r²SCAN+rVV10 predicts that a PbI2/PtSeTe van der Waals heterostructure has an interlayer adhesion energy of 10.72 meV/Å^2 and an interlayer distance of 3.812 angstrom. r²SCAN+rVV10 predicts that a SnS/GaSe van der Waals heterostructure has an interlayer adhesion energy of 15.04 meV/Å^2, an interlayer distance of 3.509 angstrom and a potential step due to the interface dipole of 0.062 eV. r²SCAN+rVV10 gives a HfSeS/WSeTe van der Waals heterostructure (remark: unreliable, as it has next to no gap) an interlayer adhesion energy of 15.85 meV/Å^2, an interlayer distance of 3.604 angstrom and a potential step due to the interface dipole of 0.18 eV. r²SCAN+rVV10 predicts that PtTe2 on Mo0.25W0.75Te2 has an interlayer adhesion energy of 15.69 meV/Å^2, an interlayer distance of 3.814 angstrom and a potential step due to the interface dipole of 0.114 eV. r²SCAN+rVV10 predicts that a PtTeS/Mo0.75W0.25Se2 van der Waals heterostructure has an interlayer adhesion energy of 16.53 meV/Å^2, an interlayer distance of 3.338 angstrom and a potential step due to the interface dipole of 0.229 eV. r²SCAN+rVV10 gives a PtS2/HfSeS van der Waals heterostructure an interlayer adhesion energy of 14.15 meV/Å^2, an interlayer distance of 3.341 angstrom and a potential step due to the interface dipole of 0.01 eV. r²SCAN+rVV10 predicts that a BiBrTe/GaS van der Waals heterostructure has an interlayer adhesion energy of 11.8 meV/Å^2, an interlayer distance of 3.64 angstrom and a potential step due to the interface dipole of 0.0193 eV. r²SCAN+rVV10 gives a SnO/ZrNCl van der Waals heterostructure an interlayer adhesion energy of 10.1 meV/Å^2, an interlayer distance of 3.84 angstrom and a potential step due to the interface dipole of 0.0550 eV. r²SCAN+rVV10 predicts that MgPSe3 on InSe has an interlayer adhesion energy of 11.5 meV/Å^2, an interlayer distance of 3.52 angstrom and a potential step due to the interface dipole of -0.0500 eV. r²SCAN+rVV10 predicts that a BiI3/InSe van der Waals heterostructure has an interlayer adhesion energy of 10.05 meV/Å^2, an interlayer distance of 3.662 angstrom and a potential step due to the interface dipole of -0.008 eV. r²SCAN+rVV10 predicts that AlOCl on SnSe2 has an interlayer adhesion energy of 10.7 meV/Å^2, an interlayer distance of 3.46 angstrom and a potential step due to the interface dipole of -0.0842 eV. r²SCAN+rVV10 gives PtTe2 on Mo0.75W0.25S2 an interlayer adhesion energy of 16.03 meV/Å^2, an interlayer distance of 3.566 angstrom and a potential step due to the interface dipole of -0.108 eV. r²SCAN+rVV10 predicts that a Cu2WS4/InSe van der Waals heterostructure has an interlayer adhesion energy of 11.47 meV/Å^2, an interlayer distance of 3.303 angstrom and a potential step due to the interface dipole of 0.019 eV. r²SCAN+rVV10 gives WTe2 on MoSe2 an interlayer adhesion energy of 17.48 meV/Å^2, an interlayer distance of 3.691 angstrom and a potential step due to the interface dipole of -0.099 eV. r²SCAN+rVV10 gives a MoSSe/HfSSe van der Waals heterostructure an interlayer adhesion energy of 15.74 meV/Å^2, an interlayer distance of 3.514 angstrom and a potential step due to the interface dipole of -0.056 eV. r²SCAN+rVV10 predicts that a PtS2/Mo0.25W0.75Se2 van der Waals heterostructure has an interlayer adhesion energy of 16.2 meV/Å^2, an interlayer distance of 3.47 angstrom and a potential step due to the interface dipole of 0.107 eV. r²SCAN+rVV10 gives a PtSe2/GaGeTe van der Waals heterostructure an interlayer adhesion energy of 13.4 meV/Å^2, an interlayer distance of 3.68 angstrom and a potential step due to the interface dipole of 0.136 eV. r²SCAN+rVV10 gives SnS on ZrNCl (remark: unreliable, as it has next to no gap) an interlayer adhesion energy of 13.4 meV/Å^2, an interlayer distance of 3.44 angstrom and a potential step due to the interface dipole of 0.0959 eV. r²SCAN+rVV10 gives a WTeSe/Mo0.5W0.5Se2 van der Waals heterostructure an interlayer adhesion energy of 17.47 meV/Å^2, an interlayer distance of 3.53 angstrom and a potential step due to the interface dipole of 0.005 eV. r²SCAN+rVV10 gives ZrSSe on PtSe2 an interlayer adhesion energy of 14.65 meV/Å^2, an interlayer distance of 3.391 angstrom and a potential step due to the interface dipole of 0.077 eV. r²SCAN+rVV10 predicts that a MoSTe/MoTeSe van der Waals heterostructure has an interlayer adhesion energy of 17.9 meV/Å^2, an interlayer distance of 3.70 angstrom and a potential step due to the interface dipole of -0.141 eV. r²SCAN+rVV10 gives ZnPS3 on GaS an interlayer adhesion energy of 13.11 meV/Å^2, an interlayer distance of 3.588 angstrom and a potential step due to the interface dipole of 0.022 eV. r²SCAN+rVV10 gives phosphorene on ZrSSe an interlayer adhesion energy of 16.7 meV/Å^2, an interlayer distance of 3.40 angstrom and a potential step due to the interface dipole of -0.0888 eV. r²SCAN+rVV10 predicts that a PtSe2/WSi2N4 van der Waals heterostructure has an interlayer adhesion energy of 16.88 meV/Å^2, an interlayer distance of 3.416 angstrom and a potential step due to the interface dipole of 0.171 eV.